First-principles data

HfCoSi [F-43m] by SevenNet-l3i5 (machine-learned potential) -> unit-cell volume 194.4 Å³, number of formula units Z 4
cubic CdSe [F-43m] by PET-OMat-S+D3(BJ) (machine-learned potential) -> unit-cell volume 229.6 Å³, number of formula units Z 4
Ag2HgSiSe2S2 [P1] by r2SCANh -> unit-cell volume (Z = 1) 190.6 Å³
Na5MnSO2 [P4/mmm] by CHGNet 0.3.0 (machine-learned potential) -> unit-cell volume (Z = 1) 179.6 Å³, volume per atom 19.96 Å³
LiTa2O5 [Pnma] by DFT (PBEsol) -> unit-cell volume (Z = 4) 400.5 Å³
TiZr3Nb2N6 [P-6m2] by r2SCAN meta-GGA -> unit-cell volume 133.5 Å³, number of formula units Z 1
MnCo5Ga2 [P4/mmm] by r2SCAN meta-GGA -> unit-cell volume 92.40 Å³, number of formula units Z 1
SrMg2CaH8 [P-3m1] by DFT-LDA -> unit-cell volume 184.3 Å³, number of atoms in the cell 12
Li4BiNb3O12 [R3] by r2SCAN meta-GGA -> unit-cell volume (hexagonal axes, 60 atoms) 646.2 Å³
BaCd2 [Imma] by r2SCAN+rVV10+SOC -> unit-cell volume (Z = 4) 370.8 Å³
wolframite-type MgMoO4 [P2/c] by DFT-LDA -> unit-cell volume (Z = 2) 126.2 Å³
Ti3PdPt2Si3 [P3m1] by MACE-MPA-0 (machine-learned potential) -> unit-cell volume (9 atoms) 156.8 Å³, volume per atom 17.42 Å³
ScGaZnO4 [Imma] by DFT (PBEsol) -> unit-cell volume (28 atoms) 311.3 Å³
InGaSe3 [P63/mmc] by DFT (PBE) -> unit-cell volume (10 atoms) 258.9 Å³
HfNb2Si2C5 [R3m] by PET-OMAD-S (machine-learned potential) -> unit-cell volume (hexagonal axes) 386.6 Å³, number of formula units Z 3
K3FeO4 [Fmm2] by r2SCAN+U -> unit-cell volume 548.2 Å³, number of formula units Z 4
V3Sn [Cmcm] by r2SCAN meta-GGA -> unit-cell volume 247.5 Å³, number of formula units Z 4
Hg3SSe2 [Cc] by r2SCAN meta-GGA -> unit-cell volume (Z = 4) 679.9 Å³
HfZr2GeO8 [C222] by MACE-MPA-0+D3(BJ) (machine-learned potential) -> unit-cell volume 324.6 Å³, number of formula units Z 2
Au5In [P2/m] by HSE12 -> unit-cell volume (6 atoms) 108.5 Å³
D022 ZrAl3 [I4/mmm] by HSE06 hybrid DFT -> unit-cell volume 139.7 Å³, number of formula units Z 2, volume per atom 17.47 Å³
KGaSi2Te6 [I4/mcm] by DFT (PBEsol) -> unit-cell volume (Z = 4) 1386 Å³, volume per atom 34.64 Å³
MgBeSe2 [I-42d] by HSE06 hybrid DFT -> unit-cell volume (Z = 4) 341.1 Å³
InN [P-6m2] by AM05 -> unit-cell volume 25.97 Å³, number of formula units Z 1, volume per atom 12.99 Å³
Ti6V6MnCu2 [Fmmm] by PET-OMat-S (machine-learned potential) -> unit-cell volume (Z = 4) 861.4 Å³, volume per atom 14.36 Å³
Ti2MoCN2 [P3m1] by MS2 -> unit-cell volume (Z = 1) 58.97 Å³
Si3Sn2C [P321] by PBEsol+D3(BJ) -> unit-cell volume 232.9 Å³, number of atoms in the cell 12
LaMn2NF4 [I41/a] by r2SCAN+U -> unit-cell volume 455.0 Å³, number of formula units Z 4, volume per atom 14.22 Å³
La18Co28In3 [I4/mmm] by r2SCAN meta-GGA -> unit-cell volume 2011 Å³, number of formula units Z 2
Rb2Cu2HfS4 [C222] by HSE06 hybrid DFT -> unit-cell volume 449.4 Å³, number of formula units Z 2
Sc2CrAu9 [P4/mmm] by PET-OMat-S (machine-learned potential) -> unit-cell volume (12 atoms) 218.5 Å³, volume per atom 18.21 Å³
Rb2CdSiO4 [C2221] by r2SCAN meta-GGA -> unit-cell volume 2100 Å³, number of formula units Z 16